DFT results

| Crystal | Space group | Theory | Result |
|---|---|---|---|
| Ti6Co5Ga | Immm | r²SCAN | unit cell volume (24 atoms) 330.0 Å³; volume per atom 13.75 Å³ |
| ZrRuAl2 | F-43m | LDA | unit cell volume (Z = 4) 244.6 Å³; volume per atom 15.29 Å³ |
| Cu2GaAlSe4 | I-4 | PET-OMAD-S+D3(BJ) (machine-learned potential) | unit cell volume 331.2 Å³; number of formula units Z 2 |
| GeTi2O6 | C2 | SevenNet-l3i5 (machine-learned potential) | unit cell volume 331.9 Å³; number of formula units Z 2; volume per atom 18.44 Å³ |
| cubic LaAlO3 | Pm-3m | PW91 | unit cell volume (Z = 1) 55.51 Å³; volume per atom 11.10 Å³ |
| NaGe3P3 | Pmc21 | vdW-DF3-opt2 | unit cell volume (14 atoms) 314.2 Å³ |
| ordered GeS0.25Se0.75 | Cm | rev-vdW-DF2 | unit cell volume (32 atoms) 728.7 Å³ |
| LiLa2CuO2Te2 | P-4m2 | r²SCAN | unit cell volume (8 atoms) 167.2 Å³ |
| Ag2Ir2O5 | C2/m | r²SCAN | unit cell volume 429.5 Å³; number of formula units Z 4; volume per atom 11.93 Å³ |
| Cd3HgS3Se | P3m1 | r²SCAN | unit cell volume (8 atoms) 211.2 Å³ |
| Ti3Co2PtGe3 | R32 | PET-OMat-S (machine-learned potential) | unit cell volume (hexagonal axes, 27 atoms) 387.7 Å³ |
| Mn3GeC | Pm-3m | r²SCAN | unit cell volume 63.90 Å³; number of formula units Z 1; volume per atom 12.78 Å³ |
| half-Heusler ZrNiSn | - | r²SCAN | unit cell volume 228.6 Å³; number of atoms in the cell 12 |
| LiBaP | P-62m | MACE-MPA-0 (machine-learned potential) | unit cell volume (9 atoms) 230.5 Å³; volume per atom 25.61 Å³ |
| ordered Hg0.5Zn0.5Se | P3m1 | Stillinger-Weber (force field) | unit cell volume 101.1 Å³; number of atoms in the cell 4 |
| LaNiO2(O2) | P-1 | r²SCAN+U | unit cell volume (6 atoms) 77.34 Å³ |